{"compound": "Cs₂PuO₂Br₄", "space_group": "P2₁/c, No. 14", "method": "r2SCAN+U", "cell volume V [Å³]": 619.0, "number of formula units Z": 2, "volume per atom [Å³]": 34.39}
{"compound": "AlB₃P₄", "space_group": "Imm2, No. 44", "method": "DFT-LDA", "unit cell volume [Å³]": 270.5, "number of formula units Z": 2}
{"compound": "YPt₂Ni", "space_group": "P4/mmm, No. 123", "method": "r²SCAN", "unit cell volume [Å³]": 65.24, "number of formula units Z": 1}
{"compound": "Sr₅Au₂Bi₅", "space_group": "C2/m, No. 12", "method": "r2SCAN+rVV10", "unit-cell volume [Å³]": 783.4, "number of atoms in the cell": 24, "volume per atom [Å³]": 32.64}
{"compound": "Pd2P", "space_group": "Cmc21", "method": "HSE", "unit cell volume (24 atoms) [Å³]": 345.5}
{"compound": "Mg₅VO₆", "space_group": "C2/m, No. 12", "method": "r2SCAN+rVV10", "cell volume V (24 atoms) [Å³]": 224.9}
{"compound": "TiV2Ga2", "space_group": "P4/mbm", "method": "r²SCAN", "volume of the conventional unit cell (10 atoms) [Å³]": 151.0}
{"compound": "polydymite (trinickel tetrasulfide)", "method": "B3LYP", "unit cell volume [Å³]": 929.6, "number of formula units Z": 8, "volume per atom [Å³]": 16.60}
{"compound": "Sr₂Ag₃Si₅", "space_group": "P-4m2, No. 115", "method": "GGA-PBE", "volume of the conventional unit cell (Z = 1) [Å³]": 202.9, "volume per atom [Å³]": 20.29}
{"compound": "Ba₂Ag₃Se₂Te₂", "space_group": "I4/mmm, No. 139", "method": "PET-MAD-S 1.6 (machine-learned potential)", "unit cell volume (Z = 2) [Å³]": 541.7, "volume per atom [Å³]": 30.10}
{"compound": "TiTa₂Ge₆", "space_group": "C222, No. 21", "method": "PET-OMAD-S (machine-learned potential)", "volume of the unit cell (Z = 2) [Å³]": 282.4}
{"compound": "CaNiIn₄", "space_group": "Cmcm, No. 63", "method": "r²SCAN", "unit cell volume (Z = 4) [Å³]": 537.1}
{"compound": "Fe₆CoPt₂Ru", "space_group": "P4mm, No. 99", "method": "SevenNet-0 (machine-learned potential)", "conventional cell volume (10 atoms) [Å³]": 128.2}
{"compound": "CuSi2P3", "space_group": "Cm", "method": "TM", "unit cell volume [Å³]": 210.7, "number of atoms in the cell": 12}
{"compound": "titanium arsenide (TiAs)", "space_group": "P6₃/mmc, No. 194", "method": "HSE", "unit cell volume (Z = 4) [Å³]": 135.4, "volume per atom [Å³]": 16.92}
{"compound": "Ta₅Mo₃N₈", "space_group": "Amm2, No. 38", "method": "MACE-MPA-0 (machine-learned potential)", "cell volume V [Å³]": 343.0, "number of atoms in the cell": 32}